Electrons as charge carriers in Bi2PrO4I in P4/mmm was studied in HSE06, where its Seebeck coefficient (1e+18 cm⁻³ doping, 600 K) equals -413 uV/K, its Seebeck coefficient (1e+19 cm⁻³ doping, 600 K) equals -222 uV/K and its Seebeck coefficient (1e+20 cm⁻³ doping, 600 K) equals -78 uV/K.

Within HSE06 with spin–orbit coupling, holes in hexagonal Rb3Sb in P63/mmc is found to have a Seebeck coefficient (1e+18 cm⁻³ doping, 600 K) of -164 uV/K, a Seebeck coefficient (1e+19 cm⁻³ doping, 600 K) of 562 uV/K, a Seebeck coefficient (1e+20 cm⁻³ doping, 600 K) of 401 uV/K and a Seebeck coefficient (1e+21 cm⁻³ doping, 600 K) of 200 uV/K.

Electrons as charge carriers in tin(IV) sulfide in Fd-3m was studied in HSE06 with spin–orbit coupling, where its Seebeck coefficient (1e+18 cm⁻³ doping, 600 K) equals -574 uV/K, its Seebeck coefficient (1e+19 cm⁻³ doping, 600 K) equals -377 uV/K, its Seebeck coefficient (1e+20 cm⁻³ doping, 600 K) equals -189 uV/K and its Seebeck coefficient (1e+21 cm⁻³ doping, 600 K) equals -57 uV/K.

Within HSE06 with spin–orbit coupling, holes in Bi2O6S in C2/c is found to have a Seebeck coefficient (1e+18 cm⁻³ doping, 600 K) of 693 uV/K, a Seebeck coefficient (1e+19 cm⁻³ doping, 600 K) of 494 uV/K, a Seebeck coefficient (1e+20 cm⁻³ doping, 600 K) of 298 uV/K and a Seebeck coefficient (1e+21 cm⁻³ doping, 600 K) of 115 uV/K.

Electrons in Zn3Ta2O8 in C2/c was studied in HSE06 with spin–orbit coupling, where its Seebeck coefficient (1e+18 cm⁻³ doping, 600 K) equals -610 uV/K, its Seebeck coefficient (1e+19 cm⁻³ doping, 600 K) equals -414 uV/K, its Seebeck coefficient (1e+20 cm⁻³ doping, 600 K) equals -233 uV/K and its Seebeck coefficient (1e+21 cm⁻³ doping, 600 K) equals -109 uV/K.

Within HSE06 with spin–orbit coupling, holes in laurionite-type strontium hydroxide iodide is found to have a Seebeck coefficient (1e+18 cm⁻³ doping, 600 K) of 734 uV/K, a Seebeck coefficient (1e+19 cm⁻³ doping, 600 K) of 536 uV/K, a Seebeck coefficient (1e+20 cm⁻³ doping, 600 K) of 338 uV/K and a Seebeck coefficient (1e+21 cm⁻³ doping, 600 K) of 143 uV/K.

Electrons as charge carriers in double perovskite MgCa2TeO6 was studied in HSE06 with spin–orbit coupling, where its Seebeck coefficient (1e+18 cm⁻³ doping, 600 K) equals -504 uV/K, its Seebeck coefficient (1e+19 cm⁻³ doping, 600 K) equals -308 uV/K and its Seebeck coefficient (1e+20 cm⁻³ doping, 600 K) equals -132 uV/K.

Within HSE06 with spin–orbit coupling, holes in Sr5As4 in Cmce is found to have a Seebeck coefficient (1e+18 cm⁻³ doping, 600 K) of 596 uV/K, a Seebeck coefficient (1e+19 cm⁻³ doping, 600 K) of 398 uV/K, a Seebeck coefficient (1e+20 cm⁻³ doping, 600 K) of 201 uV/K and a Seebeck coefficient (1e+21 cm⁻³ doping, 600 K) of 35 uV/K.